First-principles data

Crystal & Symmetry & Theory & Result \\
\hline
AgHg2BS4 & Pmn21 & r2SCAN meta-GGA & upper bound on the polarization switching barrier 155 meV atom⁻¹; upper bound on the polar well depth 155 meV atom⁻¹; intrinsic coercive field E$_c$ (upper bound) 25.5 MV/cm; energy of the nonpolar reference structure relative to the polar phase 155 meV atom⁻¹ \\
Ag2CdGeS4 & Pna21 & r2SCAN meta-GGA & upper bound on the polarization switching barrier 175 meV atom⁻¹; energy of the nonpolar reference structure relative to the polar phase 175 meV atom⁻¹ \\
MgSe$_2$Zn & P3m1 & r2SCAN meta-GGA & upper bound on the polarization switching barrier 189 meV atom⁻¹; upper bound on the polar well depth 89.5 meV atom⁻¹; intrinsic coercive field E$_c$ (upper bound) 27.7 MV/cm; energy of the nonpolar reference structure relative to the polar phase 189 meV atom⁻¹ \\
Al$_4$O$_{11}$Y$_4$ & Pm & r2SCAN meta-GGA & upper bound on the polarization switching barrier 61.1 meV atom⁻¹; upper bound on the polar well depth 61.1 meV atom⁻¹; energy of the nonpolar reference structure relative to the polar phase 61.1 meV atom⁻¹ \\